At the r2SCAN meta-GGA level, CuFeZr2 (P4/mmm, No. 123) shows a unit cell volume of 67.88 Å³, a number of atoms in the cell of 4 and a volume per atom of 16.97 Å³.